r²SCAN+rVV10 run on CsMg2BiSe (Cmcm) finished: cell volume V (20 atoms) = 663.6 Å³
HSE06 run on IrTaO4 (Fdd2, #43) finished: unit cell volume = 1621 Å³, number of formula units Z = 24
HSE06 run on Cs2ThBr5I (I4mm, #107) finished: conventional cell volume (18 atoms) = 792.5 Å³
PBE+D3 run on LuInGaAlO6 (Cm) finished: unit-cell volume = 234.7 Å³, number of formula units Z = 2, volume per atom = 11.73 Å³
r²SCAN+rVV10 run on Cu3CdTi4O12 (Im-3, #204) finished: unit cell volume (40 atoms) = 399.6 Å³
r2SCAN run on cubic calcium titanium trioxide (Pm-3m, #221) finished: volume of the unit cell = 57.44 Å³, number of atoms in the cell = 5
r²SCAN+rVV10 run on Cs2KMnAs2 (Ibam) finished: unit cell volume (24 atoms) = 818.6 Å³, volume per atom = 34.11 Å³
r²SCAN+rVV10 run on Ta2RhIrSn2 (I-42d) finished: cell volume V = 466.8 Å³, number of atoms in the cell = 24, volume per atom = 19.45 Å³
r²SCAN+D4 run on BiZnO2Cl (Pmmn) finished: unit-cell volume (10 atoms) = 172.7 Å³
r2SCAN run on MnAlP (Pnma, #62) finished: unit cell volume (Z = 4) = 157.6 Å³
MACE-MPA-0 (machine-learned potential) run on Ru2PtNi (P4mm, #99) finished: unit cell volume = 54.81 Å³, number of atoms in the cell = 4
PBEsol run on Ta3WMo8 (Immm, #71) finished: unit cell volume = 380.7 Å³, number of atoms in the cell = 24
r²SCAN+U run on Fe3GaO6 (R-3) finished: cell volume V (hexagonal axes, 60 atoms) = 603.0 Å³
PET-OMAD-S (machine-learned potential) run on InGa3Al2N6 (R3, #146) finished: unit cell volume (hexagonal axes, Z = 3) = 420.2 Å³
GFN1-xTB (tight binding) run on Ru8Si (I4/mmm, #139) finished: unit cell volume (18 atoms) = 256.2 Å³, volume per atom = 14.24 Å³
PET-OMat-S (machine-learned potential) run on Pt6Pd5Si (Cmmm) finished: unit-cell volume = 363.8 Å³, number of atoms in the cell = 24, volume per atom = 15.16 Å³